Compound & Space group & Theory & Remark & Result \\
\hline
Mo$_3$RhAl$_4$ & Cmmm & PET-OMat-S (machine-learned potential) & - & cell volume V 239.3 Å³; number of atoms in the cell 16; volume per atom 14.96 Å³ \\
Ba2GdInSe5 & Cmc21 & r2SCAN+rVV10 & - & unit cell volume 1076 Å³; number of atoms in the cell 36; volume per atom 29.90 Å³ \\
Tl$_2$HfO$_3$ & P2$_1$/m & r2SCAN+rVV10 & - & unit cell volume 211.3 Å³; number of formula units Z 2 \\
HfTi$_2$Ni$_9$ & P6$_3$/mmc & DFT-PBEsol & - & cell volume (24 atoms) 279.8 Å³; volume per atom 11.66 Å³ \\
YPd6Si & P4/mmm & MACE-MPA-0 (machine-learned potential) & - & unit-cell volume (8 atoms) 129.5 Å³ \\
Pt$_2$Al$_3$ & P6$_3$/mmc & PET-OMat-S (machine-learned potential) & - & cell volume (10 atoms) 173.9 Å³; volume per atom 17.39 Å³ \\
In$_{24}$SnSi$_{23}$O$_{72}$ & P312 & DFT-r2SCAN & - & unit cell volume 1618 Å³; number of formula units Z 1; volume per atom 13.48 Å³ \\
BaCaB$_4$F$_{16}$ & C2/m & DFT (LDA) & - & unit cell volume 466.8 Å³; number of formula units Z 2; volume per atom 10.61 Å³ \\
NaSnF$_3$ & R3c & DFT-r2SCAN & - & conventional cell volume (hexagonal axes) 523.8 Å³; number of atoms in the cell 30 \\
gamma-TiAl & - & PET-OMAD-S (machine-learned potential) & - & unit-cell volume (2 atoms) 31.55 Å³ \\
GaAl$_2$PAs$_2$ & Immm & vdW-DF3-opt2 & - & volume of the unit cell (Z = 2) 216.8 Å³; volume per atom 18.06 Å³ \\
Pb4Si3 & R3m & SevenNet-0 (machine-learned potential) & - & unit cell volume (hexagonal axes) 1354 Å³; number of atoms in the cell 42 \\
InYAl$_2$N$_4$ & P$\bar{4}$2m & DFT-PBE & - & volume of the unit cell 109.7 Å³; number of formula units Z 1; volume per atom 13.72 Å³ \\
BaO & P6$_3$/mmc & PET-OMAD-S (machine-learned potential) & - & volume of the unit cell 97.54 Å³; number of formula units Z 2 \\
ZnPd3 & P63/mmc & DFT-PBEsol & - & conventional cell volume (Z = 2) 114.0 Å³ \\
VGaO$_2$ & R$\bar{3}$m & MACE-MPA-0 (machine-learned potential) & doubtful: it relaxed to a cell whose proportions differ from the given one's by over 8% & cell volume (hexagonal axes) 151.7 Å³; number of atoms in the cell 12 \\